{"compound": "Pt3CaO6", "space_group": "#65", "method": "r2SCAN", "nearest neighbours (Pt–O) [Å]": 1.99, "nearest neighbours (Ca–O) [Å]": 2.31}